DFT results

Ga2 La1 Mg1 Zn2 (P$\bar{3}$m1, No. 164) by r²SCAN → E$_{hull}$ 26 meV/atom, crystal binding energy relative to isolated atoms 2.85 eV per atom, electronic DOS g(E$_F$) 0.40 per eV per atom, γ$_{bare}$ 5.64 mJ/(mol K²), density ρ 6.03 g/cm3
amorphous Si$_{32.5}$Y$_{3.2}$O$_{53.4}$N$_{10.9}$ by r²SCAN+rVV10 (remark: a learned potential made the glass) → vibrational entropy at room temperature 1.65 k_B per atom, zero point energy E$_{ZP}$ 103 meV/atom
Ba2TaNbO6 (Fm-3m) by PET-OMAD-S (machine-learned potential) → mean linear thermal expansivity at room temperature 6.516 ×10⁻⁶ K⁻¹, mean Gruneisen parameter ⟨γ⟩ (300 K) 1.432, C$_p$ at room temperature 206.2 J/(mol K), entropy S at T = 298.15 K 228.3 J/(mol K)
Au1 Cu1 Pt1 (I4mm, No. 107) by r²SCAN → E$_{hull}$ 42 meV/atom, crystal binding energy relative to isolated atoms 4.41 eV per atom, electronic DOS g(E$_F$) 0.38 per eV per atom, γ$_{bare}$ 2.67 mJ/(mol K²), density ρ 17.12 g/cm3, SOC-corrected formation energy -0.077 eV per atom
amorphous arsenic-selenium (49 at.% As and 51 at.% Se) by r²SCAN+rVV10 (remark: a learned potential made the glass) → vibrational entropy at room temperature 4.97 k_B per atom, zero point energy E$_{ZP}$ 26.5 meV/atom
Rb2TeSe4 (C2/m) by r²SCAN+rVV10, harmonic → highest phonon frequency calculated with r2SCAN 257 cm^-1, r2SCAN vibrational entropy at 298 K 324.8 J/(mol K), phonon ω$_{min}$ (r2SCAN, negative if imaginary, else 0) 0 cm^-1, mean vibration frequency of tellurium atoms with the r²SCAN meta-GGA 96 cm^-1, ⟨F⟩_Te (r²SCAN) 82 N/m
Cr1 P4 Ta1 (Cm, No. 8) by r²SCAN → E$_{hull}$ 112 meV/atom, crystal binding energy relative to isolated atoms 4.64 eV per atom, electronic DOS g(E$_F$) 0.25 per eV per atom, γ$_{bare}$ 3.54 mJ/(mol K²), density ρ 6.73 g/cm3, SOC-corrected formation energy -0.478 eV per atom
Ir1 Mg3 O6 (R$\bar{3}$, No. 148) by r²SCAN → Cv (T = 50 K) 16 J/(mol K), Cv (T = 100 K) 61 J/(mol K), Cv (T = 200 K) 143 J/(mol K), Cv (T = 298 K) 186 J/(mol K), Cv (T = 600 K) 230 J/(mol K), Cv (T = 1000 K) 242 J/(mol K)
Cl6 Cu2 Fr2 Na1 (C2/m, No. 12) by r²SCAN+rVV10 → E$_{hull}$ 27 meV/atom, electronic DOS g(E$_F$) 0.58 per eV per atom, γ$_{bare}$ 15.1 mJ/(mol K²), density ρ 4.29 g/cm3, SOC-corrected formation energy -1.560 eV per atom
Bi1 Ir1 Ti6 (Pm$\bar{3}$, No. 200) by PBEsol+DMFT → electronic specific-heat coefficient γ 29.008 mJ/(mol K²)
Au1 Ni1 Sn4 (101) (P4/mmm, No. 123), slab thickness = 7.4 Å by PBEsol+DMFT → electronic specific-heat coefficient γ 4.866 mJ/(mol K²)
Hf4N3S (P63/mmc) by r²SCAN → E$_{hull}$ 104 meV/atom, crystal binding energy relative to isolated atoms 7.10 eV per atom, electronic DOS g(E$_F$) 0.35 per eV per atom, γ$_{bare}$ 6.64 mJ/(mol K²), density ρ 12.69 g/cm3, SOC-corrected formation energy -1.751 eV per atom
MgCu2-type BaRh$_2$ by r²SCAN → Cv (T = 50 K) 40.5 J/(mol K), Cv (T = 100 K) 62.7 J/(mol K), Cv (T = 200 K) 71.4 J/(mol K), Cv (T = 298 K) 73.2 J/(mol K), Cv (T = 600 K) 74.4 J/(mol K), Cv (T = 1000 K) 74.7 J/(mol K)
Pt1 Ti1 V2 (P4$_2$/mmc, No. 131) by r²SCAN → E$_{hull}$ 16 meV/atom, crystal binding energy relative to isolated atoms 5.49 eV per atom, electronic DOS g(E$_F$) 0.73 per eV per atom, γ$_{bare}$ 6.84 mJ/(mol K²), density ρ 9.95 g/cm3, SOC-corrected formation energy -0.573 eV per atom
La2 Ni5 Si3 (Ibam, No. 72) by r²SCAN → E$_{hull}$ 79 meV/atom, crystal binding energy relative to isolated atoms 5.13 eV per atom, electronic DOS g(E$_F$) 0.71 per eV per atom, γ$_{bare}$ 16.7 mJ/(mol K²), density ρ 6.82 g/cm3
pertechnetyl fluoride (TcO3F) (P2$_1$/c, No. 14) by r²SCAN+rVV10 → Cv (T = 50 K) 19.0 J/(mol K), Cv (T = 100 K) 42.5 J/(mol K), Cv (T = 200 K) 74.0 J/(mol K), Cv (T = 298 K) 90.5 J/(mol K), Cv (T = 600 K) 112.0 J/(mol K), Cv (T = 1000 K) 119.5 J/(mol K)
Cu1 F6 Rh1 Zn1 (P4$_2$nm, No. 102) by r²SCAN → 50 K vibrational entropy 18.0 J/(mol K), 100 K vibrational entropy 64.8 J/(mol K), 200 K vibrational entropy 159.3 J/(mol K), 298 K vibrational entropy 232.2 J/(mol K), 600 K vibrational entropy 377.1 J/(mol K), 1000 K vibrational entropy 488.7 J/(mol K)
C1 Cr2 Rh1 (R3m, No. 160) by r²SCAN → E$_{hull}$ 71 meV/atom, crystal binding energy relative to isolated atoms 5.01 eV per atom, electronic DOS g(E$_F$) 0.82 per eV per atom, γ$_{bare}$ 7.72 mJ/(mol K²), density ρ 8.31 g/cm3
Mg7 Mn1 O16 (R$\bar{3}$, No. 148) by harmonic phonons in HSE06 (as a correction to r²SCAN's, with PBEsol+U's Born charges) → upper-to-lower edge frequency ratio of the lowest phonon band gap (HSE06, 1 if no gap) 1.71, harmonic ZPVE at the HSE06 level 77.7 meV/atom, S$_{vib}$ (298 K, HSE06) 353 J/(mol K), harmonic vibrational specific heat C$_v$ at T = 298 K calculated with HSE06 432 J/(mol K)
Ba2PdBi2 (C2/m) by r²SCAN+rVV10 → E$_{hull}$ 57 meV/atom, crystal binding energy relative to isolated atoms 3.71 eV per atom, electronic DOS g(E$_F$) 0.47 per eV per atom, γ$_{bare}$ 5.50 mJ/(mol K²), density ρ 7.93 g/cm3, SOC-corrected formation energy -0.898 eV per atom
Zr5CuBi3 (P63/mcm) by r²SCAN → E$_{hull}$ 0.0 meV/atom, crystal binding energy relative to isolated atoms 4.84 eV per atom, electronic DOS g(E$_F$) 0.50 per eV per atom, γ$_{bare}$ 10.53 mJ/(mol K²), density ρ 9.66 g/cm3, SOC-corrected formation energy -0.446 eV per atom
CuTeSe (P213) by r²SCAN → E$_{hull}$ 74 meV/atom, crystal binding energy relative to isolated atoms 2.96 eV per atom, electronic DOS g(E$_F$) 0.66 per eV per atom, γ$_{bare}$ 4.68 mJ/(mol K²), density ρ 6.87 g/cm3, SOC-corrected formation energy -0.062 eV per atom
Li3Al(BO3)2 (P-1) by r²SCAN → 50 K vibrational entropy 5 J/(mol K), 100 K vibrational entropy 29 J/(mol K), 200 K vibrational entropy 91 J/(mol K), 298 K vibrational entropy 154 J/(mol K), 600 K vibrational entropy 307 J/(mol K), 1000 K vibrational entropy 444 J/(mol K)
Ca1 O12 Pd2 Sr7 (R32, No. 155) by r²SCAN → 50 K vibrational entropy 31 J/(mol K), 100 K vibrational entropy 130 J/(mol K), 200 K vibrational entropy 337 J/(mol K), 298 K vibrational entropy 506 J/(mol K), 600 K vibrational entropy 851 J/(mol K), 1000 K vibrational entropy 1124 J/(mol K)